DFT results

## CsNaLi3Cl5 in Amm2
r2SCAN results
unit cell volume (20 atoms): 482.0 Å³

## Sm3Co7C2 in P6_3/mmc
PBE results
unit cell volume (Z = 2): 316.1 Å³

## Sc5MgAg3 in P6_3/mcm
r2SCAN results
unit cell volume: 382.3 Å³
number of atoms in the cell: 18

## YbRu2Si2 in I4/mmm
PBEsol results
unit cell volume: 162.1 Å³
number of atoms in the cell: 10

## BaRhSbF in P4/nmm
r2SCAN results
unit cell volume: 183.8 Å³
number of atoms in the cell: 8

## ordered ReS1.5Te0.5 in Imm2
LDA results
unit cell volume: 440.1 Å³
number of atoms in the cell: 24

## LaLuO3 in Pmn21
PBEsol results
unit cell volume (Z = 4): 272.7 Å³

## VIrRhCo in P2/m
BLYP results
unit cell volume (4 atoms): 54.15 Å³